First-principles data

In2GaAlS6 [C2/c] was studied in DFT-r2SCAN, where its mean atomic volume equals 23 Å³ per atom. Within r2SCAN+U, KBaCrO4 [Pnma] is found to have a mean atomic volume of 17 Å³ per atom. La3CdFe4O12 [Pm] was studied in r2SCAN+U, where its mean atomic volume equals 12 Å³ per atom. Y3Bi2Te [P-3m1] was studied in r2SCAN+rVV10, where its mean atomic volume equals 30 Å³ per atom. CuAlP2S6 [R3] was studied in DFT-r2SCAN, where its mean atomic volume equals 21 Å³ per atom. Ba4MgSi2N6 [Fddd] was studied in DFT-r2SCAN, where its mean atomic volume equals 18 Å³ per atom. LuCo2Ge2 [I4/mmm] was studied in MACE-MPA-0 (machine-learned potential), where its mean atomic volume equals 16 Å³ per atom. C5H8N2O3 [P21] was studied in r2SCAN+rVV10, where its mean atomic volume equals 8 Å³ per atom. Within DFT-r2SCAN, Ta7Ni [I4/mmm] (at 3 GPa) is found to have a mean atomic volume of 17 Å³ per atom. Ba2Sr2Zn [I4/mmm] (+0.75% uniaxial strain along [100]) was studied in PET-MAD-S 1.6 (machine-learned potential), where its mean atomic volume equals 48 Å³ per atom. Within HSE06+D3(BJ), C4H9As7 [P21/m] is found to have a mean atomic volume of 15 Å³ per atom. CaMg6Ga [Amm2] was studied in DFT-r2SCAN, where its mean atomic volume equals 23 Å³ per atom. MoGaSb [I4mm] was studied in PET-OMAD-S (machine-learned potential), where its mean atomic volume equals 17 Å³ per atom. Within DFT-PBEsol, PtAlO4 [Pmmm] is found to have a mean atomic volume of 10 Å³ per atom. Within DFT-r2SCAN, Nb2GaC [R3m] is found to have a mean atomic volume of 14 Å³ per atom. MgZn2In2Se6 [P1] (+2% biaxial strain in the (100) plane) was studied in MACE-MPA-0 (machine-learned potential), where its mean atomic volume equals 28 Å³ per atom.